First-principles data

According to TM, CsRbAg2Br6 in P4/mmm (ordered P4/mmm structure with 67% unlike-atom pairs) has a computed band gap of 0.00 eV.
According to DFT-HSE06, Zr4O5N2 in I4cm has a computed band gap of 3.59 eV.
According to DFT-r2SCAN, TiRuC in P-62m has a computed band gap of 0.00 eV.
According to DFT-HSE06, InTeI in P21/c has a computed band gap of 2.41 eV.
At the DFT-HSE06 level, Cu3Au4In in I4/mmm shows a computed band gap of 0.00 eV.
According to TM, SnGe in P63/mmc has a computed band gap of 0.00 eV.
At the HSE06+D3 level, C2NF3 in R3m shows a computed band gap of 9.13 eV.
At the DFT-HSE06 level, FeCo2 in I4/mmm shows a computed band gap of 0.00 eV.